Pa2Se4Br (Ima2) by r2SCAN+rVV10 => electric field gradient Vzz at Br -17.2 ×10²¹ V/m², electric field gradient asymmetry η at the bromine nucleus 0.01, Br quadrupolar coupling magnitude 128 MHz, highest-frequency Br NQR line 64.2 MHz
Dy2S3 (Pnma) by r2SCAN meta-GGA => stiffness coefficient c11 162 GPa, stiffness coefficient c12 51.3 GPa, stiffness coefficient c13 67.3 GPa, stiffness coefficient c22 169 GPa, stiffness coefficient c23 53.1 GPa, stiffness coefficient c33 113 GPa
AgSe₂Y (P4̄2₁m, No. 113), (001) slab, top layer 2 Se, then Y by r2SCAN meta-GGA => isotropic part of the surface stress tensor (positive for tension) 1.0 N/m
Ca₂F₂Na₂SeTe (P4mm, No. 99) by GGA-PBEsol => volume 20.5 Å3/atom
neptunium monotelluride (Pm3̄m, No. 221), P dopant on a Te site, substituted fraction x = 1/16 by GGA-PBEsol => unit-cell parameter a 3.674 Å, mean dopant-site bond length (CN = 8) 3.023 Å, volumetric strain based on volume per atom -1.662 %
N₃Si₂Y (Ima2, No. 46) by r2SCAN meta-GGA => E_form -1.38 eV per atom
F₈RaSc₂ (C2/m, No. 12) by r2SCAN meta-GGA => theoretical direct gap Eg^dir 6.09 eV
CEu₂I₃LiN₂ (Fd3̄m, No. 227) by r2SCAN meta-GGA => magnetization M 1.56 μ_B/atom
Rb2TiTeO6 (R3), at 300 K by r2SCAN meta-GGA => frequency at 50% cumulative lattice thermal conductivity 47 cm^-1, frequency at 90% cumulative lattice thermal conductivity 163 cm^-1
CrCs₂O₁₂Pu₃ (C2/m, No. 12) by r2SCAN+U => spin splitting between the valence band edges 0.60 eV, onset of opposite-spin states above the bottom of the conduction band 0.50 eV
Pt₂SbTi₂Tl (I4̄2d, No. 122) by GGA-PBEsol => volume 19.7 Å3/atom
trigonal tin disulfide (0001)/orthorhombic Cu₂HgSiS₄(010) interface by r2SCAN+rVV10 with HSE06 band edges => Ev(SnS₂) - Ev(Cu₂HgSiS₄) -1.24 eV, Ec(SnS₂) - Ec(Cu₂HgSiS₄) -0.598 eV